crystal & symmetry & system & method & calculated E$_g$ [eV] \\
\hline
In$_2$Cu$_3$Zr$_2$ & R$\bar{3}$m & lattice parameters set to Zr$_2$Ir$_3$In$_2$ values & hybrid DFT (HSE06) & 0.00 \\
In$_2$CuNi$_3$ & P3m1 & - & BEEF-vdW & 0.00 \\
La2Ni2Au3 & C2/m & - & vdW-DF2 & 0.00 \\
TaNbNi & Fmmm & - & HSE12s+SOC & 0.00 \\